Calculated properties

MACE-MPA-0 (machine-learned potential) predicts that MoNi4 (I4/m) has a cell volume V of 117.7 Å³, a number of formula units Z of 2 and a volume per atom of 11.77 Å³. DFT-r2SCAN gives Zn3Ni5 (Cmmm, no. 65) a cell volume V of 180.5 Å³, a number of formula units Z of 2 and a volume per atom of 11.28 Å³. MACE-MPA-0 (machine-learned potential) predicts that CdMg5S2Se4 (P1, no. 1) has a cell volume V of 315.7 Å³ and a number of atoms in the cell of 12. DFT-HSE06 gives AgAuTi4 (Cmmm, no. 65) a unit cell volume (Z = 2) of 203.4 Å³. r²SCAN+rVV10 gives C28H28CuN14 (P-1) a volume of the conventional unit cell of 660.3 Å³ and a number of atoms in the cell of 71. PBE0-1/3 predicts that SnMg2Rb4Si (Amm2, no. 38) has a unit cell volume (16 atoms) of 653.1 Å³ and a volume per atom of 40.82 Å³. rev-vdW-DF2 predicts that BiCs6Te (Amm2, no. 38) has a cell volume V (Z = 2) of 1095 Å³. WC predicts that CaSb (P63/mmc) (remark: doubtful: the k-mesh, or the interpolation on it, may be too coarse) has a unit cell volume of 126.2 Å³, a number of atoms in the cell of 4 and a volume per atom of 31.55 Å³.